{"formula": "orthorhombic SiSe2", "sg": "Ibam", "xc": "r²SCAN+rVV10", "thermal pressure at 300 K (a) [MPa/K]": 0.86, "thermal pressure at 300 K (b) [MPa/K]": 1.2, "thermal pressure at 300 K (c) [MPa/K]": 1.2}
{"formula": "barium tetratitanate (BaTi4O9)", "sg": "#59", "xc": "DFT (r2SCAN)", "thermal pressure at 300 K (a) [MPa/K]": 4.9, "thermal pressure at 300 K (b) [MPa/K]": 3.5, "thermal pressure at 300 K (c) [MPa/K]": 3.1}
{"formula": "SrCu2O2", "sg": "I41/amd", "xc": "DFT (r2SCAN)", "thermal pressure at 300 K (a) [MPa/K]": 3.1, "thermal pressure at 300 K (b) [MPa/K]": 3.1, "thermal pressure at 300 K (c) [MPa/K]": 0.86}
{"formula": "hexagonal tungsten disilicide", "xc": "DFT (r2SCAN)", "thermal pressure at 300 K (a) [MPa/K]": 5.2, "thermal pressure at 300 K (b) [MPa/K]": 5.2, "thermal pressure at 300 K (c) [MPa/K]": 4.5}
{"formula": "kesterite-type CZTS", "xc": "DFT (r2SCAN)", "thermal pressure at 300 K (a) [MPa/K]": 2.2, "thermal pressure at 300 K (b) [MPa/K]": 2.2, "thermal pressure at 300 K (c) [MPa/K]": 2.2}
{"formula": "MgSr3GeN4", "sg": "#52", "xc": "DFT (r2SCAN)", "thermal pressure at 300 K (a) [MPa/K]": 2.4, "thermal pressure at 300 K (b) [MPa/K]": 2.1, "thermal pressure at 300 K (c) [MPa/K]": 2.7}
{"formula": "Mn3Al10", "sg": "P63/mmc", "xc": "DFT (r2SCAN)", "thermal pressure at 300 K (a) [MPa/K]": 4.1, "thermal pressure at 300 K (b) [MPa/K]": 4.1, "thermal pressure at 300 K (c) [MPa/K]": 3.9}
{"formula": "eta-Sn4Au", "sg": "#68", "xc": "DFT (r2SCAN)", "thermal pressure at 300 K (a) [MPa/K]": 3.9, "thermal pressure at 300 K (b) [MPa/K]": 3.1, "thermal pressure at 300 K (c) [MPa/K]": 3.7}
{"formula": "chalcopyrite copper aluminum disulfide", "xc": "DFT (r2SCAN)", "thermal pressure at 300 K (a) [MPa/K]": 2.2, "thermal pressure at 300 K (b) [MPa/K]": 2.2, "thermal pressure at 300 K (c) [MPa/K]": 2.0}
{"formula": "alpha-boron", "sg": "#166", "xc": "DFT (r2SCAN)", "thermal pressure at 300 K (a) [MPa/K]": 2.2, "thermal pressure at 300 K (b) [MPa/K]": 2.2, "thermal pressure at 300 K (c) [MPa/K]": 2.2}